DFT results

| formula | space group | functional | remark | result |
|---|---|---|---|---|
| CsSc3ReRuSn | I4/mmm | DFT (r2SCAN) | - | magnetic moment per formula unit 0.00 μB |
| Hg2(BF4)F | Imm2 | rev-vdW-DF2 | - | magnetic moment per formula unit 0.00 μB |
| Nb4CrFeB4 | P4/m | hybrid DFT (HSE06) | another spin order may be lower | net magnetic moment 2.17 μB per formula unit |
| ZnBe2S3 | Cmc2_1 | r2SCAN+rVV10 | - | magnetic moment per formula unit 0.00 μB |
| B2 TiNi | - | DFT (PBE) | - | total magnetic moment 0.00 μB per formula unit |
| Fe4Ir | I4/m | DFT (r2SCAN) | - | magnetic moment 12.01 μB per formula unit |
| CaTe3O8 | P4_2/m | r2SCAN+rVV10 | - | total spin moment 0.00 μB/formula unit |
| Ti2Ag5B2 | P-3m1 | DFT (r2SCAN) | - | net magnetic moment 0.00 μB/formula unit |
| TmAuW2O8 | P2/c | DFT (r2SCAN) | 4f moments left out | magnetic moment 0.00 μB per formula unit |
| NaTlF4 | Cmmm | hybrid DFT (HSE06) | - | total magnetic moment per formula unit 0.00 μB |
| Li2BeOF2 | R3m | PBE0 | - | total magnetic moment per formula unit 0.00 Bohr magnetons |
| AgFeSe2 | P-4m2 | DFT (r2SCAN) | - | total magnetic moment 0.00 μB/formula unit |
| MgAg2CoF7 | Ima2 | PBE+U | - | magnetic moment 0.00 μB/formula unit |
| CoFe2CrO6 | R3 | r2SCAN+U | - | net moment per formula unit 7.0 μB |
| CuGe2Pb3O6 | P4mm | rev-vdW-DF2 | - | total magnetic moment 0.13 μB per formula unit |
| Li3Pb2NpSe6 | C2/m | r2SCAN+rVV10 | - | M_tot 0.00 μB per formula unit |
| In(NH3)(NH2)F2 | Cm | HSE06+D3 | - | total magnetic moment per formula unit 0.00 μB |
| NiIn36Te17Se18 | P3m1 | r2SCAN+rVV10 | - | total spin moment per formula unit 0.00 μB |
| KLaCo4P4 | P4/mmm | DFT (PBEsol) | - | magnetic moment 0.00 μB per formula unit |
| Ca3Ti2VO9 | Cmcm | DFT (r2SCAN) | another spin order may be lower | net moment per formula unit 0.99 μB |
| Ba2CaF6 | Immm | DFT (r2SCAN) | - | magnetic moment 0.00 μB per formula unit |
| B2 CoFe | - | revTPSS | - | magnetic moment per formula unit 4.57 μB |
| BaMgNi2O6 | R-3 | DFT (r2SCAN) | - | magnetic moment 0.00 μB per formula unit |
| MnIn2GaO6 | P1 | r2SCAN+U | - | magnetic moment per formula unit 0.00 μB |
| Ba12Ga3O5 | Ia-3d | HSE06+D3 | - | magnetic moment per formula unit 0.00 μB |
| MgPd3O4 | Pm-3n | DFT (r2SCAN) | - | total magnetic moment per formula unit 0.00 μB |
| USn3 | P4/mmm | MGGAC | - | total magnetic moment per formula unit 0.00 μB |
| K2Sn2S5 | C2/c | r2SCAN+rVV10 | - | total magnetic moment per formula unit 0.00 Bohr magnetons |
| In2VTe4 | P-3m1 | r2SCAN+rVV10 | the magnetic order is undecided | magnetic moment per formula unit 0.00 μB |
| CuScW2O8 | C2/m | DFT (r2SCAN) | - | magnetic moment 0.00 μB/formula unit |
| MoCoNi2 | Pmmm | rev-vdW-DF2 | not the ground state | magnetic moment 0.00 μB per formula unit |
| CsRbO2 | C2/c | DFT (r2SCAN) | - | net magnetic moment 0.00 μB/formula unit |